| compound | space group | method | result |
|---|---|---|---|
| VB3 | R-3m | PET-OMat-S (machine-learned potential) | volume of the conventional unit cell (hexagonal axes) 188.5 Å³; number of formula units Z 6; volume per atom 7.855 Å³ |
| HfSiSe | P4/nmm | r2SCAN+D4 | volume of the conventional unit cell (6 atoms) 109.0 Å³ |
| TiAg₄S₄ | I4̄2m | GGA-PBEsol | volume of the conventional unit cell 377.1 Å³; number of atoms in the cell 18 |
| Ir₂Ni | P4/mmm | r²SCAN | volume of the conventional unit cell 235.6 Å³; number of formula units Z 6; volume per atom 13.09 Å³ |
| Cu₁₉Ni₂Pd₆Rh | P4mm | GGA-PBE | volume of the conventional unit cell (Z = 1) 357.8 Å³; volume per atom 12.78 Å³ |
| Cs2SnP2Se6 | P21/c | r2SCAN+rVV10 | volume of the conventional unit cell (Z = 4) 1447 Å³ |
| zinc-blende InSb | - | GGA-PBE | volume of the conventional unit cell 292.2 Å³; number of formula units Z 4 |
| bcc Sn | Im3̄m | GGA-PBEsol | volume of the conventional unit cell (2 atoms) 51.70 Å³ |
| rhombohedral AlF₃ | - | PET-OMat-S (machine-learned potential) | volume of the conventional unit cell (hexagonal axes) 277.9 Å³; number of atoms in the cell 24 |
| VPb₂Cl₆ | R3̄ | r2SCAN+U+rVV10 | volume of the conventional unit cell (hexagonal axes) 710.6 Å³; number of atoms in the cell 27 |
| CoPdCu2 | P-6m2 | r²SCAN | volume of the conventional unit cell 49.76 Å³; number of formula units Z 1 |
| Ti₂NCl | P6̄m2 | GGA-PBE | volume of the conventional unit cell 49.97 Å³; number of atoms in the cell 4 |
| AlGa₃N₄ | P3m1 | GFN1-xTB (tight binding) | volume of the conventional unit cell 102.6 Å³; number of formula units Z 1 |
| ZnMoV₂ | P4/nmm | r²SCAN | volume of the conventional unit cell (8 atoms) 114.1 Å³; volume per atom 14.26 Å³ |
| Mg3ZnO4 | Pmmm | vdW-DF2 | volume of the conventional unit cell 81.80 Å³; number of formula units Z 1 |
| FeNb₂B₂ | P4/mbm | r²SCAN | volume of the conventional unit cell (10 atoms) 114.3 Å³; volume per atom 11.43 Å³ |
| ordered RbCuS₀.₅Te₀.₅ | Amm2 | PET-OMAD-S (machine-learned potential) | volume of the conventional unit cell (12 atoms) 399.8 Å³ |
| NbScN₂ | P3̄m1 | PET-OMAD-S (machine-learned potential) | volume of the conventional unit cell 171.4 Å³; number of atoms in the cell 16 |
| Ti₅CN₄ | R3̄m | r2SCAN+rVV10 | volume of the conventional unit cell (hexagonal axes) 286.8 Å³; number of atoms in the cell 30; volume per atom 9.560 Å³ |
| AgSbTe₂ | Cmmm | SevenNet-l3i5 (machine-learned potential) | volume of the conventional unit cell (Z = 2) 227.7 Å³ |
| In₂TiGe | Pmmn | r²SCAN | volume of the conventional unit cell 1546 Å³; number of formula units Z 18 |
| Rb₃TeF | Pm3̄m | LDA | volume of the conventional unit cell 152.7 Å³; number of formula units Z 1 |
| Sn₃Ge₂Si₇ | P3m1 | PET-OMat-S (machine-learned potential) | volume of the conventional unit cell 294.9 Å³; number of atoms in the cell 12 |
| W₂NbHfC₄ | Pmm2 | r2SCAN+SOC | volume of the conventional unit cell 88.12 Å³; number of formula units Z 1 |
| defect chalcopyrite In₂ZnSe₄ | - | r2SCAN+rVV10 | volume of the conventional unit cell 375.8 Å³; number of formula units Z 2; volume per atom 26.84 Å³ |
| BiPdMg | F4̄3m | GGA-PBEsol | volume of the conventional unit cell (Z = 4) 265.9 Å³; volume per atom 22.16 Å³ |
| Cu₂LaMgP₂ | P3̄m1 | vdW-DF-C09 | volume of the conventional unit cell (Z = 1) 103.4 Å³; volume per atom 17.24 Å³ |
| AuZnRbS₂ | Cmme | r²SCAN | volume of the conventional unit cell (Z = 4) 504.4 Å³ |
| Sc2GaN3 | P63/mmc | r²SCAN | volume of the conventional unit cell (Z = 2) 151.2 Å³ |
| Ti2TaNb | Cmmm | r²SCAN | volume of the conventional unit cell (8 atoms) 141.8 Å³ |
| NbTa₂Si₂ | P4/mbm | LDA | volume of the conventional unit cell (Z = 2) 152.3 Å³ |
| CoFeSrP₂ | I4̄m2 | HSE | volume of the conventional unit cell (Z = 2) 160.2 Å³ |